{"formula": "Pd15Sn4Y", "sg": "P4/mmm", "xc": "DFT-r2SCAN", "bare intraband plasma frequency ħω_p [eV]": 2.19, "minimum Drude plasma frequency over polarization directions [eV]": 1.61, "localized surface plasmon resonance quality factor −ε_1/ε_2 at 633 nm": 0.22, "solar absorptance of an opaque sample [%]": 37, "VLT (10 nm film) [%]": 17, "width of the hyperbolic frequency range [eV]": 0.00}
{"formula": "Fe4Ni3Pt4", "sg": "Immm", "xc": "r2SCAN+SOC", "spin magnetization [T]": 1.31}
{"formula": "Br8I2KU", "sg": "P-1", "xc": "DFT-HSE06", "calculated direct band gap [eV]": 2.04}
{"formula": "amorphous Si64Mg36 oxide", "xc": "r2SCAN+rVV10", "remark": "a learned potential made the glass", "mass density ρ_m [g/cm3]": 2.58}
{"formula": "Hf2Ni3As3", "sg": "Pnma", "xc": "DFT-r2SCAN", "nearest-neighbour Ni–As distance [angstrom]": 2.29, "nearest-neighbour Hf–As distance [angstrom]": 2.67}
{"formula": "RhS3U", "sg": "Pnma", "xc": "DFT-r2SCAN", "average Bader volume of Rh [Å^3]": 14.7, "average Bader volume of U [Å^3]": 18.3, "average Bader volume of S [Å^3]": 20.1}
{"formula": "Na2NbSe3", "sg": "P63/mcm", "case": "double counting: following, kelvin: 600", "xc": "r2SCAN+DMFT at 600 K", "magnetic-ion share of the DMFT DOS at the gap edge where that share is smaller (0 if gapless or if a wide band sets the gap) [%]": 0.00}
{"formula": "MnP2S8", "sg": "P-1", "xc": "r2SCAN+rVV10", "E_hull [meV per atom]": 62, "crystal binding energy relative to isolated atoms [eV/atom]": 3.51, "crystallographic density D_x [g/cm3]": 2.56}